First-principles data

Within WC, Sr2Pd3ZnGe4 (space group P-4m2) (+1% uniaxial strain along [001]) is found to have a density of states within about 0.2 eV of the Fermi level of 0.458 states/eV per atom.
MnFe3PtNi3 (space group Cm) (+1.2% shear strain between [010] and [001]) was studied in GGA-PBEsol (remark: not the ground state), where its density of states within about 0.2 eV of the Fermi level equals 1.267 states/eV per atom, its spin polarisation near the Fermi level equals 0.74 %, its largest spin moment on one atom equals 2.519 μB, its energy relative to the unstrained cell equals 0.506 meV/atom and its shear stress equals 1.181 GPa.
Within r2SCAN+SOC, NbAu2Ag (space group P4/mmm) is found to have a density of states within about 0.2 eV of the Fermi level of 0.616 states/eV per atom and a mean Fermi velocity of 5.271 10⁵ m/s.
NiSi (space group Pmmn, No. 59) (+3.38% [001]/[010] shear strain) was studied in WC, where its density of states within about 0.2 eV of the Fermi level equals 0.281 states/eV per atom and its mean Fermi velocity equals 5.755 10⁵ m/s.
Cr2InB2 (space group Cmmm) was studied in v2-sregTM, where its density of states within about 0.2 eV of the Fermi level equals 0.736 states/eV per atom.
A freestanding sheet of Ni2SnTe2 (two monolayers stacked with a 180° twist, tellurium above tin) was studied in rev-vdW-DF2, where its density of states within about 0.2 eV of the Fermi level equals 0.633 states/eV per atom.
Within vdW-DF3-opt1, an Au2GeBi2(010) slab (space group P-1, No. 2) (slab thickness = 6.0 Å) (remark: doubtful) is found to have a density of states within about 0.2 eV of the Fermi level of 0.509 states/eV per atom.
Within r²SCAN, Sr2RuPt3Si4 (space group P-4m2, No. 115) is found to have a density of states within about 0.2 eV of the Fermi level of 0.364 states/eV per atom, a shear modulus (Hill average) of 62.76 GPa, a Young's modulus (Hill average) of 161.5 GPa, an elastic constant C11 of 213.8 GPa, an elastic constant C12 of 98.43 GPa and an elastic constant C13 of 88.60 GPa.
Within GGA-PBEsol, AgSnF6 (space group P-1) (-1.5% biaxial strain in the (001) plane) is found to have a density of states within about 0.2 eV of the Fermi level of 0.603 states/eV per atom, an energy relative to the unstrained cell of 0.316 meV/atom and a mean in-plane stress, positive in tension of -0.203 GPa.
Within GGA-PBEsol, CoNiAl3 (space group Imm2, No. 44) (under biaxial strain of +0.5% in the (100) plane) is found to have a density of states within about 0.2 eV of the Fermi level of 0.611 states/eV per atom, an energy relative to the unstrained cell of 0.501 meV/atom and a mean in-plane stress, positive in tension of 1.316 GPa.
Within vdW-DF2, a VIr2(101) slab (space group I41/amd, No. 141) (slab thickness = 11.2 Å) is found to have a density of states within about 0.2 eV of the Fermi level of 0.998 states/eV per atom, a spin polarisation near the Fermi level of 0.88 % and a largest spin moment on one atom of 0.079 μB.
Within HSE, a (010) surface slab of Pd6Cu5Ge (about 13 Å thick, orientation given in the ordered crystal's axes, with silver in place of the outermost copper) (remark: doubtful) is found to have a density of states within about 0.2 eV of the Fermi level of 0.166 states/eV per atom.
Within v2-sregTM, Ni6ZnPb (space group P-6m2, No. 187) is found to have a density of states within about 0.2 eV of the Fermi level of 0.927 states/eV per atom, a spin polarisation near the Fermi level of -59.40 % and a largest spin moment on one atom of 0.270 μB.
Within N12-SX, AlB2-type ZrB2 is found to have a density of states within about 0.2 eV of the Fermi level of 0.085 states/eV per atom.
Within SCAN, MoVC2 (space group P63/mmc) is found to have a density of states within about 0.2 eV of the Fermi level of 0.715 states/eV per atom.
Within rVV10+SOC, TaFePtPd (space group I-4m2, No. 119) (under biaxial strain of +2% in the (001) plane) is found to have a density of states within about 0.2 eV of the Fermi level of 1.125 states/eV per atom, a largest spin moment on one atom of 2.010 μB and a largest orbital moment on one atom, in size of 0.086 μB.
Pt2Ge3Se5 (space group R-3m, No. 166) (external pressure of 3 GPa) was studied in v2-sregTM (remark: doubtful), where its density of states within about 0.2 eV of the Fermi level equals 0.420 states/eV per atom.
a Ti2WCo3Ge3(010) slab (space group Amm2, No. 38) (slab thickness = 10.5 Å) was studied in r²SCAN, where its density of states within about 0.2 eV of the Fermi level equals 0.427 states/eV per atom, its spin polarisation near the Fermi level equals 13.09 % and its largest spin moment on one atom equals 1.699 μB.
Within WC, Mn2Ge (space group P63/mmc, No. 194) is found to have a density of states within about 0.2 eV of the Fermi level of 0.948 states/eV per atom, a spin polarisation near the Fermi level of -20.00 % and a largest spin moment on one atom of 2.078 μB.
U2Zr (space group P6/mmm, No. 191) was studied in HSE, where its density of states within about 0.2 eV of the Fermi level equals 1.072 states/eV per atom and its mean Fermi velocity equals 3.185 10⁵ m/s.
TaNb6In (space group Pm-3, No. 200) was studied in SOGGA11, where its density of states within about 0.2 eV of the Fermi level equals 0.981 states/eV per atom.
Sn2GeSi (space group Pm) was studied in N12, where its density of states within about 0.2 eV of the Fermi level equals 0.070 states/eV per atom.
Within r²SCAN, MgTiPtCu (space group F-43m, No. 216) is found to have a density of states within about 0.2 eV of the Fermi level of 0.737 states/eV per atom, a mean Fermi velocity of 3.404 10⁵ m/s, a Drude plasma energy (mean over directions) of 4.091 eV and a resistivity times mean free path, ρλ (mean over directions) of 10.84 10⁻¹⁶ Ω m².
IrGaGe (space group F-43m, No. 216) was studied in SCAN, where its density of states within about 0.2 eV of the Fermi level equals 0.536 states/eV per atom and its mean Fermi velocity equals 7.536 10⁵ m/s.
BaMgAuAg (space group R3m, No. 160) was studied in LAK, where its density of states within about 0.2 eV of the Fermi level equals 0.498 states/eV per atom and its mean Fermi velocity equals 6.339 10⁵ m/s.
Within GGA-PBEsol, Zr2CoSi2 (space group Immm) is found to have a density of states within about 0.2 eV of the Fermi level of 0.601 states/eV per atom, a shear modulus (Hill average) of 114.3 GPa, a Young's modulus (Hill average) of 280.7 GPa, a Poisson's ratio (Hill average) of 0.228, a longitudinal speed of sound in a polycrystal of 7.137 km/s and a transverse speed of sound in a polycrystal of 4.238 km/s.
LaPt2AgSi2 (space group P-3m1) was studied in HISS, where its density of states within about 0.2 eV of the Fermi level equals 0.399 states/eV per atom.
a NiSnSb(110) slab (space group Pmn21, No. 31) (slab thickness = 8.7 Å) was studied in HSE, where its density of states within about 0.2 eV of the Fermi level equals 0.316 states/eV per atom.
Within WC, Sc5Ag4Cd (space group P4/mmm) (remark: doubtful: the average over energy may be far from the value at the Fermi level itself, and can even change the other way) is found to have a density of states within about 0.2 eV of the Fermi level of 0.903 states/eV per atom.
HfZrAg8 (space group C2/m) (+1.2% uniaxial strain along [100]) was studied in EV93, where its density of states within about 0.2 eV of the Fermi level equals 0.448 states/eV per atom.
InAl2PBi2 (space group P3m1, No. 156) was studied in GGA-PBEsol, where its density of states within about 0.2 eV of the Fermi level equals 0.153 states/eV per atom, its shear modulus (Hill average) equals 19.64 GPa, its Young's modulus (Hill average) equals 51.82 GPa, its elastic constant C11 equals 73.74 GPa, its elastic constant C12 equals 35.81 GPa and its elastic constant C13 equals 29.64 GPa.
MnRh (space group Pm-3m) was studied in HISS, where its density of states within about 0.2 eV of the Fermi level equals 0.422 states/eV per atom, its spin polarisation near the Fermi level equals 7.77 % and its largest spin moment on one atom equals 4.268 μB. Experiment gives MnRh (tetragonal CuAu (L1_0) type, P4/mmm) an ordered moment of 2.3 μB (for Mn, 77 K, neutron diffraction).